When Nb on Zr's site next to Y on Zr's site in monoclinic ZrO2 (space group P21/c) is calculated with HSE, the transition level above valence band (+1/0) is 0.33 eV, the transition level below conduction band (+1/0) is 4.88 eV, the transition level above valence band (0/-1) is 4.02 eV, the transition level below conduction band (0/-1) is 1.19 eV, the transition level above valence band (-1/-2) is 4.62 eV and the transition level below conduction band (-1/-2) is 0.58 eV.

We ran HSE on Ba on Hf's site in amorphous HfO2 (mean over sites) (remark: this method failed its lab check; a learned potential made the glass) and found that its transition level above valence band (0/-1) is 2.76 eV, its transition level below conduction band (0/-1) is 2.90 eV, its transition level above valence band (-1/-2) is 1.51 eV, its transition level below conduction band (-1/-2) is 4.15 eV, its transition level above valence band (0/-2) is 2.13 eV and its transition level below conduction band (0/-2) is 3.52 eV.

We ran HSE on the Va(Al) defect in ordered AlSb0.125As0.875 (space group F-43m) (site multiplicity 16, Wyckoff letter e, coordinates 0.13 0.13 0.13) (remark: further charges may be stable) and found that its transition level above valence band (+3/+1) is 0.38 eV, its transition level below conduction band (+3/+1) is 1.31 eV, its transition level above valence band (+1/-1) is 0.86 eV, its transition level below conduction band (+1/-1) is 0.83 eV, its transition level above valence band (-1/-2) is 1.01 eV and its transition level below conduction band (-1/-2) is 0.69 eV.

We ran r²SCAN with HSE06 band edges on the Be(B) defect in LaGeBO5 stillwellite (space group P31) and found that its transition level above valence band (0/-1) is 1.61 eV and its transition level below conduction band (0/-1) is 4.48 eV.

We ran HSE on the Gd(Bi) defect in Bi2O2Se (space group C2/c) (remark: 4f levels left out) and found that its transition level above valence band (+2/0) is 0.74 eV and its transition level below conduction band (+2/0) is 0.87 eV.

We ran DD-RSH-CAM on the Va(S) defect in HP2-SiS2 (site multiplicity 4, Wyckoff letter e, coordinates 0.41 0.14 0.58) and found that its transition level above valence band (+2/0) is 1.37 eV, its transition level below conduction band (+2/0) is 3.31 eV, its transition level above valence band (0/-1) is 4.04 eV, its transition level below conduction band (0/-1) is 0.65 eV, its transition level above valence band (-1/-2) is 4.42 eV and its transition level below conduction band (-1/-2) is 0.27 eV.

We ran r²SCAN with HSE06 band edges on the Va(O) defect in SnAlSbO6 (space group P-31c) (remark: further charges may be stable) and found that its transition level above valence band (+2/+1) is 2.23 eV, its transition level below conduction band (+2/+1) is 1.33 eV, its transition level above valence band (+1/0) is 2.37 eV and its transition level below conduction band (+1/0) is 1.19 eV.

We ran HSE on the Va(Sb) defect in SbSe2 (space group C2/m) (remark: further charges may be stable) and found that its transition level above valence band (+3/+1) is 0.15 eV, its transition level below conduction band (+3/+1) is 1.06 eV, its transition level above valence band (+1/-3) is 0.62 eV and its transition level below conduction band (+1/-3) is 0.59 eV.

When the N(i) defect in SrTiO3 glass (mean of the individual site values) is calculated with r²SCAN (remark: the same calculation in HSE06 failed its lab check; a learned potential made the glass), the transition level above valence band (0/-3) is 2.32 eV and the transition level above valence band (+1/-3) is 2.14 eV.

When the Li(Zn) defect in AlGaZnO4 (space group Imma) is calculated with DD-RSH-CAM (remark: further charges may be stable), the transition level above valence band (+1/0) is 1.59 eV, the transition level below conduction band (+1/0) is 5.19 eV, the transition level above valence band (0/-1) is 1.82 eV and the transition level below conduction band (0/-1) is 4.96 eV.

When the O(N) defect in MoSrN3 (space group P1) (1a (0.06, 0.11, 0.42)) is calculated with HSE (remark: further charges may be stable), the transition level above valence band (+1/0) is 0.86 eV and the transition level below conduction band (+1/0) is 0.56 eV.

When the Li(Mg) defect in Mg6GeO8 (space group Fm-3m) is calculated with DD-RSH-CAM (remark: further charges may be stable), the transition level above valence band (0/-1) is 2.38 eV and the transition level below conduction band (0/-1) is 5.89 eV.